At the HSE06 level, the neutral In$_{Ga}$ defect in La$_{3}$In$_{3}$Ga (space group P$\bar{1}$, triclinic) (28-atom cell, from the pure elements) (remark: doubtful: it includes the strain energy of another functional's geometry) shows an E$_{form}$ of 0.18 eV.

At the HSE06 level, a neutral O interstitial in ZrRu2Sn (space group P4/mmm) (32-atom cell, from the pure elements) (remark: doubtful: it includes the strain energy of another functional's geometry) shows an E$_{form}$ of -0.70 eV.

According to HSE06, the neutral V$_{C}$ defect (site 1 of 4) in ordered Ge$_{0.75}$Si$_{0.25}$C (space group Pm, monoclinic) (32-atom cell, from the pure elements) (remark: doubtful: it includes the strain energy of another functional's geometry) has an E$_{form}$ of -0.95 eV.

According to optB88-vdW, the neutral Pd$_{Ge}$ defect in Ca$_{3}$PdGa$_{3}$Ge$_{2}$ (space group P31m, trigonal) (54-atom cell, from the pure elements) (remark: doubtful: it includes the strain energy of another functional's geometry) has an E$_{form}$ of -0.39 eV.

According to PET-MAD-S 1.6 (machine-learned potential), the neutral H$_{i}$ defect in AuNbS$_{3}$ (space group Cmcm, orthorhombic) (30-atom cell, from the pure elements) has an E$_{form}$ of 0.51 eV.

At the r²SCAN level, the neutral V$_{Ca}$ defect in CaRhO$_{3}$ (space group Cmcm, orthorhombic) (Ca-rich) shows an E$_{form}$ of 7.46 eV.

At the HSE06 level, the neutral V$_{O}$ defect in SrZnO$_{2}$ (space group P3$_{1}$21, trigonal) (36-atom cell, from the pure elements) (remark: doubtful: it includes the strain energy of another functional's geometry) shows an E$_{form}$ of 4.46 eV.

At the rVV10 level, a neutral O vacancy in HfGeO4 (space group I41/amd) (36-atom cell, from the pure elements) (remark: doubtful: it includes the strain energy of another functional's geometry) shows an E$_{form}$ of 3.48 eV.

At the LDA level, a neutral Zn vacancy in Y3AuZn2 (space group P4/mmm) (24-atom cell, from the pure elements) (remark: doubtful: it includes the strain energy of another functional's geometry) shows an E$_{form}$ of 1.36 eV.

According to r2SCAN+rVV10, the neutral V$_{Fe}$ defect (site 1 of 2) in Ta$_{4}$CrFe$_{3}$ (space group P4/mmm, tetragonal) (32-atom cell, from the pure elements) has an E$_{form}$ of 2.06 eV.

According to r2SCAN+rVV10, a neutral V-on-Ni antisite (next to 2 Ni, 4 V and 6 Zr) in ZrVNi (space group Amm2) (36-atom cell, from the pure elements) has an E$_{form}$ of 0.72 eV.

At the r2SCAN+rVV10 level, the neutral H$_{i}$ defect in BaOsCoO$_{6}$ (space group P312, trigonal) (27-atom cell, from the pure elements) shows an E$_{form}$ of -0.56 eV.